Q: What does r²SCAN give for trigonal intermetallic Ti3Ir2Zn (No. 164)?
A: The absorption cross section per unit volume of a small sphere in water from 400 to 700 nm is 13 μm²/μm³ and the absorption cross section per unit volume of a small sphere in water from 700 to 1350 nm is 4.8 μm²/μm³.

Q: What does r2SCAN+rVV10 give for tetragonal barium strontium aluminum oxide (Ba2SrAlO) (No. 123)?
A: The interband contribution to ε2 at 0.5 eV is 18, the interband contribution to ε2 at 0.75 eV is 19, the interband contribution to ε2 at 1 eV is 17, the interband contribution to ε2 at 1.25 eV is 14, the interband contribution to ε2 at 1.5 eV is 13 and the interband contribution to ε2 at 2 eV is 9.7.

Q: What does r2SCAN+rVV10 give for C14H16N2O6Zn (P-1)?
A: The effective mass of electrons is 1.80 mₑ.

Task: estimate the r2SCAN with HSE06 band edges result for a H vacancy defect (VH) in triclinic NaCa2Si3O8(OH) (No. 2) (growth conditions giving the lowest defect formation energy).
Answer: formation energy (EF = Eg/2) 0.07 eV

Q: What does r²SCAN give for rhombohedral potassium rhodium fluoride (KRhF6) (No. 148)?
A: The heat of formation is -2.07 eV per atom.

Q: What does r²SCAN give for monoclinic strontium vanadium oxide (Sr2V2O7) (No. 12) (T = 300 K)?
A: The isochoric heat capacity Cv is 1.91 MJ/(m³ K).

Q: What does r²SCAN give for hexagonal titanium zinc silicide (Ti2Zn3Si) (No. 194)?
A: The crystallographic density Dx is 6.16 g/cm3, the energy relative to the most stable decomposition products is 107 meV/atom, the cohesive energy is 3.40 eV per atom and the total density of states (TDOS) at EF is 0.54 per eV per atom.

Q: What does optB86b-vdW give for trigonal indium manganese vanadium fluoride (InMnVF6) (No. 149)?
A: The net spin moment is 0.78 μB per atom.